GeO₈Si₂Sn (Pm) | PBE | volume of the unit cell: 115.4 Å³ | number of formula units Z: 1 | volume per atom: 9.614 Å³
Ag₂GeMnSe₄ (I-42m) | r2SCAN | unit cell volume (16 atoms): 408.4 Å³
CuNiSn₂ (P-3m1) | PBEsol | unit cell volume (Z = 1): 69.72 Å³
Fe₃Ti (Cmcm) | r2SCAN | volume of the conventional unit cell (16 atoms): 200.0 Å³
CuP₃Si₂ (Cm) | r2SCANh | volume of the unit cell: 213.8 Å³ | number of formula units Z: 2
ScTiGe4 (Amm2) | r2SCAN | cell volume (Z = 2): 206.3 Å³
Ca3Mg2Au2P4 (P-3m1) | MACE-MPA-0+D3(BJ) (machine-learned potential) | cell volume V: 223.6 Å³ | number of formula units Z: 1 | volume per atom: 20.32 Å³
CuNb₂Ti (P4mm) | r2SCAN+rVV10 | cell volume (4 atoms): 64.06 Å³
AlGaN₂ (P3m1) | PBEsol | unit cell volume: 87.32 Å³ | number of formula units Z: 2
C₃MoSi₂ (Imm2) | PBEsol | unit-cell volume: 133.6 Å³ | number of atoms in the cell: 12
Ru5Pt7 (Cm) | r2SCAN | volume of the conventional unit cell: 348.7 Å³ | number of formula units Z: 2
CGe₅Si₂ (P3m1) | LDA | conventional cell volume: 148.5 Å³ | number of formula units Z: 1
NiRu (R-3m) | PBE | volume of the conventional unit cell (hexagonal axes): 74.98 Å³ | number of formula units Z: 3 | volume per atom: 12.50 Å³
LiNaNb₂O₆ (R3) | LDA | volume of the conventional unit cell (hexagonal axes): 328.7 Å³ | number of formula units Z: 3 | volume per atom: 10.96 Å³
AgCuGa₂ (I-4m2) | r2SCAN | unit-cell volume: 122.2 Å³ | number of atoms in the cell: 8
Cl₄MgNa₂ (Cmmm) | r2SCAN | cell volume V: 336.6 Å³ | number of formula units Z: 2